Simulation summary

1. orthorhombic Au₅Pt (Cmmm, #65): r2SCAN+rVV10 cell volume V (Z = 2) 202.0 Å³
2. rhombohedral CuNa₄Cl₅ (R3m, #160): DFT-HSE06 unit cell volume (hexagonal axes, 30 atoms) 827.7 Å³
3. cubic NbC: DFT-HSE06 volume of the unit cell (Z = 4) 88.32 Å³, volume per atom 11.04 Å³
4. monoclinic BaGe₂O₅ (P2₁/c, #14): r2SCANh unit cell volume (32 atoms) 451.2 Å³